Computed values

[r2SCAN] half-Heusler NbRuSb, at a temperature of 600 K: phonon frequency at which cumulative κ_lat reaches 50% of the total = 86 cm^-1, phonon frequency at which cumulative κ_lat reaches 90% of the total = 184 cm^-1
[r2SCAN+rVV10] Ba2Ca2BiAsO in I4mm, at 600 K: phonon frequency at which cumulative κ_lat reaches 50% of the total = 35 cm^-1, phonon frequency at which cumulative κ_lat reaches 90% of the total = 183 cm^-1
[r2SCAN+rVV10] BaIn2As2 in P2/m, no. 10, at a temperature of 600 K: phonon frequency at which cumulative κ_lat reaches 50% of the total = 34 cm^-1, phonon frequency at which cumulative κ_lat reaches 90% of the total = 83 cm^-1
[r2SCAN] BiTeO4 in C2, no. 5, at a temperature of 600 K: phonon frequency at which cumulative κ_lat reaches 50% of the total = 48 cm^-1, phonon frequency at which cumulative κ_lat reaches 90% of the total = 522 cm^-1
[r2SCAN+rVV10] 3R-WSe2 in R3m, no. 160, at a temperature of 300 K: phonon frequency at which cumulative κ_lat reaches 50% of the total = 70 cm^-1, phonon frequency at which cumulative κ_lat reaches 90% of the total = 110 cm^-1
[r2SCAN] NaErS2 in R-3m, at 300 K: phonon frequency at which cumulative κ_lat reaches 50% of the total = 68 cm^-1, phonon frequency at which cumulative κ_lat reaches 90% of the total = 136 cm^-1
[r2SCAN] SrVO2(PO4) in P21/c, no. 14, at a temperature of 300 K: phonon frequency at which cumulative κ_lat reaches 50% of the total = 51 cm^-1, phonon frequency at which cumulative κ_lat reaches 90% of the total = 171 cm^-1
[r2SCAN] A15 Nb3Pt in Pm-3n, no. 223, at a temperature of 600 K: phonon frequency at which cumulative κ_lat reaches 50% of the total = 91 cm^-1, phonon frequency at which cumulative κ_lat reaches 90% of the total = 229 cm^-1
[r2SCAN] CuBeGaSe3 in Cm, no. 8, at a temperature of 300 K: phonon frequency at which cumulative κ_lat reaches 50% of the total = 40 cm^-1, phonon frequency at which cumulative κ_lat reaches 90% of the total = 88 cm^-1
[r2SCAN] BaCu2SiSeS3 in P1, no. 1, at a temperature of 300 K: phonon frequency at which cumulative κ_lat reaches 50% of the total = 36 cm^-1, phonon frequency at which cumulative κ_lat reaches 90% of the total = 113 cm^-1
[r2SCAN] Tb2Cu(SO4)2(OH)4 in P21/c, at 300 K: phonon frequency at which cumulative κ_lat reaches 90% of the total = 111 cm^-1
[r2SCAN] BeAs2 in P21/c, no. 14, at a temperature of 300 K: phonon frequency at which cumulative κ_lat reaches 50% of the total = 58 cm^-1, phonon frequency at which cumulative κ_lat reaches 90% of the total = 121 cm^-1
[r2SCAN] cubic TaC, at a temperature of 600 K: phonon frequency at which cumulative κ_lat reaches 50% of the total = 116 cm^-1, phonon frequency at which cumulative κ_lat reaches 90% of the total = 154 cm^-1
[r2SCAN] epsilon-NiIn, at a temperature of 300 K: phonon frequency at which cumulative κ_lat reaches 50% of the total = 80 cm^-1, phonon frequency at which cumulative κ_lat reaches 90% of the total = 164 cm^-1
[r2SCAN] LaAlO3 in Imma, at 300 K: phonon frequency at which cumulative κ_lat reaches 50% of the total = 197 cm^-1, phonon frequency at which cumulative κ_lat reaches 90% of the total = 466 cm^-1
[r2SCAN] YZnAsO in P4/nmm, no. 129, at a temperature of 300 K: phonon frequency at which cumulative κ_lat reaches 50% of the total = 66 cm^-1, phonon frequency at which cumulative κ_lat reaches 90% of the total = 402 cm^-1